compound, space group, functional, number of 3d electrons per zinc atom in filled states, EF-referenced center of mass of the occupied Zn 3d partial DOS [eV], number of 4s electrons per germanium atom in filled states, EF-referenced center of mass of the occupied Ge 4s partial DOS [eV], number of 4p electrons per germanium atom in filled states, EF-referenced center of mass of the occupied Ge 4p partial DOS [eV]
Sr2Zn4Ge3Bi, "P-4m2, tetragonal", DFT (r2SCAN), 10, -7.87, 1.7, -8.62, 3.9, -2.83